Crystal; Space group; Method; Result
ReTi3B6; Amm2, no. 38; DFT (r2SCAN); "unit cell volume 181.4 Å³; number of atoms in the cell 20; volume per atom 9.070 Å³"
Zn3CaO4; P-4m2, no. 115; rigid-ion Morse (force field); unit cell volume (8 atoms) 104.6 Å³
HfCu2P2; P-3m1, no. 164; DFT-PBEsol; "unit cell volume 74.21 Å³; number of atoms in the cell 5"
ZnCu3PdV3; P4mm, no. 99; DFT-PBEsol; "unit cell volume 101.2 Å³; number of formula units Z 1; volume per atom 12.65 Å³"
trigonal yttrium oxyfluoride; -; hybrid DFT (HSE06); "unit cell volume (hexagonal axes, Z = 6) 235.7 Å³; volume per atom 13.09 Å³"
Zr3TiSi4; Pm; DFT (r2SCAN); "unit cell volume 135.9 Å³; number of formula units Z 1; volume per atom 16.99 Å³"
chromium aluminum carbide; R3m, no. 160; rMS-RPBEl; "unit cell volume (hexagonal axes, Z = 3) 132.5 Å³; volume per atom 11.04 Å³"
ordered Ge0.25Si0.75; R-3, no. 148; DFT (r2SCAN); "unit cell volume (hexagonal axes) 450.6 Å³; number of atoms in the cell 24"